DFT results

| formula | space group | case | measured | theory | computed band-gap energy [eV] |
|---|---|---|---|---|---|
| cadmium aluminum boride (CdAl2B6) | P6/mmm | - | - | HSE | 0.00 |
| La3NPBi | P21/m | (010) surface, 8.6 Å film | - | WC | 0.63 |
| Te3Se3 | Cm | - | Se0.5Te0.5 (alloy, P3121): optical gap 0.75 eV (approximate, nominal composition, optical absorption) | HSE | 0.57 |
| InSb2O4Br | P4/mmm | - | - | HSE | 1.85 |